Computed values

Na4KCl5 [Immm]
functional: r²SCAN
cell volume: 479.7 Å³
number of atoms in the cell: 20

LaFe4Sb12 [Im-3]
functional: HSEsol
volume of the conventional unit cell: 758.5 Å³
number of atoms in the cell: 34

InZn3Pd6 [P2_1/m]
functional: r²SCAN
unit cell volume (Z = 2): 296.2 Å³
volume per atom: 14.81 Å³

Au2RbAs [Cmcm]
functional: r2SCAN+rVV10
unit cell volume (Z = 4): 472.0 Å³
volume per atom: 29.50 Å³

Hg2V [I4/mmm]
functional: GGA-PBEsol
volume of the unit cell: 108.1 Å³
number of formula units Z: 2

Zn3Sb2P4 [P2_1]
functional: r2SCAN+rVV10
unit cell volume: 1653 Å³
number of formula units Z: 8
volume per atom: 22.96 Å³

Au2Ba [P6/mmm]
functional: GGA-PBEsol
unit-cell volume: 81.11 Å³
number of atoms in the cell: 3
volume per atom: 27.04 Å³

zinc-blende ZnS [F-43m]
functional: r²SCAN
volume of the unit cell (8 atoms): 156.5 Å³

RbLi2PS4 [I-42m]
functional: GGA-PBEsol
unit cell volume: 349.6 Å³
number of formula units Z: 2

Cu4BaAs2 [R-3m]
functional: GGA-PBEsol
volume of the conventional unit cell (hexagonal axes): 365.0 Å³
number of formula units Z: 3

rock-salt YS [Fm-3m]
functional: LDA
cell volume: 157.5 Å³
number of atoms in the cell: 8

CoWOF6 [Cm]
functional: GGA-PBE
conventional cell volume (Z = 2): 278.6 Å³

BiAgSrBa [F-43m]
functional: GGA-PBEsol
volume of the unit cell: 531.0 Å³
number of formula units Z: 4

Hg3CdS4 [R3m]
functional: r²SCAN
cell volume (hexagonal axes): 623.7 Å³
number of formula units Z: 3

beta-tin [I4_1/amd]
functional: r²SCAN
volume of the unit cell (4 atoms): 110.3 Å³

Sb4Ga4P5As3 [Cm]
functional: PET-OMat-S (machine-learned potential)
cell volume: 806.9 Å³
number of formula units Z: 2

TlNi5 [Cmmm]
functional: PET-OMat-S (machine-learned potential)
unit cell volume: 150.8 Å³
number of formula units Z: 2

LuPrTeO6 [I4]
functional: r2SCAN0
unit cell volume (Z = 8): 1236 Å³
volume per atom: 17.16 Å³

TlF (thallium fluoride) [P4/nmm]
functional: vdW-DF-cx
unit-cell volume (4 atoms): 83.72 Å³

GaScRb2Br6 [R-3]
functional: PET-OMAD-S (machine-learned potential)
unit-cell volume (hexagonal axes): 999.2 Å³
number of atoms in the cell: 30

ScAlO3 (scandium aluminate) [R3c]
functional: r2SCAN+rVV10
unit-cell volume (hexagonal axes, Z = 6): 290.6 Å³
volume per atom: 9.686 Å³

MoO3 (molybdenum trioxide) [P-1]
functional: r2SCAN+rVV10
volume of the unit cell (Z = 14): 719.6 Å³

NbHfGe2 [R-3m]
functional: GGA-PBEsol
unit cell volume (hexagonal axes, 12 atoms): 220.7 Å³

AlInCu2Fe2 [P-6m2]
functional: GGA-PBE
unit cell volume: 84.18 Å³
number of formula units Z: 1
volume per atom: 14.03 Å³

Cu2IrAg [P4/mmm]
functional: MS-B86bl
conventional cell volume (Z = 1): 53.38 Å³
volume per atom: 13.34 Å³

Lu4ZrTl3 [I4/mcm]
functional: r²SCAN
unit cell volume: 810.9 Å³
number of formula units Z: 4
volume per atom: 25.34 Å³

InAu5Cu2 [I4/mmm]
functional: r²SCAN
conventional cell volume (16 atoms): 265.1 Å³
volume per atom: 16.57 Å³

CsGeBiI6 [P312]
functional: HISS
volume of the conventional unit cell (Z = 1): 460.6 Å³
volume per atom: 51.18 Å³

Li2NaSb [Fm-3m]
functional: r²SCAN
volume of the conventional unit cell (Z = 4): 314.3 Å³
volume per atom: 19.64 Å³

W2Se3S [R3m]
functional: r2SCAN+rVV10
conventional cell volume (hexagonal axes): 722.9 Å³
number of formula units Z: 6

ZrHfCl8 [P2]
functional: PBE+D3(BJ)
unit cell volume: 274.2 Å³
number of formula units Z: 1

Na2SiO3 [Cmc21]
functional: GGA-PBEsol
unit cell volume: 310.0 Å³
number of formula units Z: 4